We ran r2SCAN on Ir2TaGa intermetallic [P4/mmm] and found that its shear modulus is 128 GPa, its Young's modulus is 333 GPa, its Poisson ratio is 0.30, its density is 17.8 g/cm³, its hydrostatic bulk modulus is 274 GPa and its universal anisotropy index is 0.13.
When a film of orthorhombic NaAlF4(010) on rhombohedral Fe2O3(01-12) is calculated with r2SCAN+rVV10, the work of separation is 0.61 J/m², the shortest distance across is 2.20 Å and the interface dipole is -1.28 eV.
When Cl2 Cs2 Cu1 F4 [I4/mmm] is calculated with HSE06, the sizes of the largest moments within atomic spheres (Cu) is 0.78 μB.
When V-terminated V2AlC(0001) covered by W(110) is calculated with r2SCAN+rVV10, the work of separation is 5.87 J/m², the work of adhesion (at most twice the metal's surface energy) is 5.87 J/m², the contact angle is 60 degrees and the spacing is 2.26 Å.
We ran r2SCAN on B5 Be6 Cs1 Na2 O15 [C2] and found that its rms displacement along one axis at 298 K (Cs) is 0.174 Å, its rms displacement along one axis at 298 K (Na) is 0.123 Å, its rms displacement along one axis at 298 K (Be) is 0.083 Å, its rms displacement along one axis at 298 K (B) is 0.085 Å and its rms displacement along one axis at 298 K (O) is 0.107 Å.
We ran r2SCAN on La3 N3 O4 Ti2 [Immm] and found that its nearest neighbours (Ti–N) is 1.93 Å, its nearest neighbours (Ti–O) is 1.95 Å, its nearest neighbours (La–O) is 2.36 Å and its nearest neighbours (La–N) is 2.57 Å.
When BaAu6In4 intermetallic [P-6] is calculated with r2SCAN, the states at the Fermi level is 0.44 per eV per atom.
We ran r2SCAN+U on lithium manganese titanium oxide (Li3Mn3Ti2O10) [P-1] and found that its hole mass (at 9° from b) is 1.5 m_e, its hole mass (at 11° from the normal to the ab plane) is 7.8 m_e and its hole mass (at 14° from a) is 22 m_e.